Calculated properties

r2SCAN gives Ti3Fe20B6 (space group Fm-3m) a dNN(Fe–B) of 2.13 Å and a dNN(Ti–Fe) of 2.50 Å.
r2SCAN predicts that Y16Mg3Ir4Al (space group R3m, no. 160) has a dNN(Y–Ir) of 2.81 Å, a shortest Mg–Mg distance of 3.03 Å, a dNN(Mg–Al) of 3.06 Å, a dNN(Y–Al) of 3.23 Å and a dNN(Y–Mg) of 3.36 Å.
r2SCAN predicts that NaBa4Re3O12 (space group Im-3m, no. 229) has a dNN(Re–O) of 1.86 Å, a dNN(Na–O) of 2.21 Å and a dNN(Ba–O) of 2.88 Å.
r2SCAN predicts that FeSeS (space group P213) has a dNN(Fe–S) of 2.29 Å and a dNN(Se–S) of 2.31 Å.